First-principles data

Task: estimate the PET-OMat-S (machine-learned potential) result for trigonal AlGeP (P3m1, #156).
Answer: elastic stiffness coefficient c44 41.34 GPa, polycrystalline Poisson's ratio ν (Hill average) 0.236, hardness (Vickers, empirical estimate) 6.984 GPa, longitudinal sound speed in the polycrystalline material 6.364 km s⁻¹, aggregate shear-wave velocity V_S 3.740 km s⁻¹ and elastic Debye temperature θ_D 441.4 K

Q: What does DFT (PBEsol) give for Na2LiSb (F-43m)?
A: The elastic stiffness coefficient c44 is 21.69 GPa, the polycrystalline Poisson's ratio ν (Hill average) is 0.271, the longitudinal sound speed in the polycrystalline material is 3.758 km s⁻¹, the aggregate shear-wave velocity V_S is 2.106 km s⁻¹ and the elastic Debye temperature θ_D is 246.8 K.